First-principles data

O vacancy in Mg2GeO4 (space group Fd-3m) was studied in HSE06 (remark: further charges may be stable), where its (+/2+) level relative to the valence band maximum equals 2.23 eV, its (+/2+) level's depth below the conduction band minimum equals 2.99 eV, its (0/+) level relative to the valence band maximum equals 2.51 eV and its (0/+) level's depth below the conduction band minimum equals 2.71 eV.
Within HSE06, the complex formed by a vacancy on the O sublattice and a Sb dopant on a Sn site in rutile tin dioxide is found to have a (+/3+) level relative to the valence band maximum of 1.61 eV and a (+/3+) level's depth below the conduction band minimum of 1.23 eV.
Within r2SCAN with HSE06 band edges, H at an interstitial site in CuBO$_2$ (space group I$\bar{4}$2d, no. 122) is found to have a (0/+) level relative to the valence band maximum of 1.46 eV, a (0/+) level's depth below the conduction band minimum of 1.45 eV, a (-/0) level relative to the valence band maximum of 2.19 eV and a (-/0) level's depth below the conduction band minimum of 0.71 eV.
A Cl dopant on an O site in ilmenite-type CuVO$_3$ (space group R$\bar{3}$, no. 148) was studied in HSE06 (remark: further charges may be stable), where its (0/+) level relative to the valence band maximum equals 0.49 eV and its (0/+) level's depth below the conduction band minimum equals 0.96 eV.
Within r2SCAN+rVV10 with HSE06 band edges, Si on C's site in C22H14 (space group P21) (site 2a at 0.45 0.62 0.85) is found to have a (-/0) level relative to the valence band maximum of 2.88 eV and a (-/0) level's depth below the conduction band minimum of 0.08 eV.
An Y dopant on a Th site in Rb$_4$ThMo$_4$O$_{16}$ (space group C2/c, no. 15) was studied in r2SCAN with HSE06 band edges, where its (-/0) level relative to the valence band maximum equals 1.44 eV and its (-/0) level's depth below the conduction band minimum equals 3.71 eV.
Within HSE06, the complex formed by a vacancy on the Cd sublattice and a Br dopant on a Te site in zinc blende cadmium telluride (space group F$\bar{4}$3m, no. 216) is found to have a (-/+) level relative to the valence band maximum of 0.32 eV and a (-/+) level's depth below the conduction band minimum of 1.20 eV.
A Sr dopant on an Ag site in AgCuGa$_2$Se$_4$ (space group I$\bar{4}$, no. 82) was studied in r2SCAN with HSE06 band edges, where its (0/+) level relative to the valence band maximum equals 1.30 eV and its (0/+) level's depth below the conduction band minimum equals 0.01 eV.
Within HSE06, a F dopant on an O site in BiZn$_2$VO$_6$ (space group P$\bar{1}$, no. 2) (2i position, fractional coordinates 0.36, 0.19, 0.49) (remark: further charges may be stable) is found to have a (0/+) level relative to the valence band maximum of 3.10 eV and a (0/+) level's depth below the conduction band minimum of 0.95 eV.
Within DD-RSH-CAM, interstitial H in InGeTe3 (space group R-3) is found to have a (-/+) level relative to the valence band maximum of 0.97 eV and a (-/+) level's depth below the conduction band minimum of 0.26 eV.
An In antisite on the S site in chalcopyrite copper indium sulfide was studied in r2SCAN with HSE06 band edges, where its (0/+) level relative to the valence band maximum equals 1.04 eV and its (0/+) level's depth below the conduction band minimum equals 0.15 eV.
Te vacancy in Cu2CdSiTeSe3 (space group Cm) was studied in HSE06, where its (0/2+) level relative to the valence band maximum equals 0.14 eV and its (0/2+) level's depth below the conduction band minimum equals 1.24 eV.